First-principles data

## TlTi2C MAX phase, hole transport
r2SCAN + SOC results
remark: The undoped crystal's own electrons and holes change the coefficient by 10 μV/K or more up to 10²¹ per cm³ at 300 K, up to 10²¹ at 600 K and up to 10²¹ at 900 K, and the second set's often at heavier doping and lower temperature too. Those values hang on the overlap, and on giving electrons and holes the same relaxation time. r2SCAN can close a real gap. HSE06 gives these bands no gap
Seebeck coefficient (1e+18 cm⁻³ doping, 300 K): 10 μV K⁻¹
Seebeck coefficient (1e+19 cm⁻³ doping, 300 K): 10 μV K⁻¹
Seebeck coefficient (1e+20 cm⁻³ doping, 300 K): 10 μV K⁻¹
Seebeck coefficient (1e+21 cm⁻³ doping, 300 K): 12 μV K⁻¹

## SiAsSe in Pnna, mobile electrons
r2SCAN + SOC results
Seebeck coefficient (1e+18 cm⁻³ doping, 300 K): -645 μV K⁻¹
Seebeck coefficient (1e+19 cm⁻³ doping, 300 K): -447 μV K⁻¹
Seebeck coefficient (1e+20 cm⁻³ doping, 300 K): -257 μV K⁻¹
Seebeck coefficient (1e+21 cm⁻³ doping, 300 K): -82 μV K⁻¹